Calculated properties

When μ-Mo6Co7 is calculated with MACE-MPA-0 (machine-learned potential), the volume of the conventional unit cell (hexagonal axes, 39 atoms) is 491.6 Å³ and the volume per atom is 12.60 Å³.